At the hybrid DFT (HSE06) level, potassium vanadium bromide (K$_{2}$VBr$_{6}$) (C2/m, #12) shows a unit cell volume of 579.0 Å³ and a number of atoms in the cell of 18. According to DFT (r2SCAN), intermetallic RbKNaBi (P6$_{3}$mc, #186) has a unit cell volume of 333.5 Å³ and a number of atoms in the cell of 8.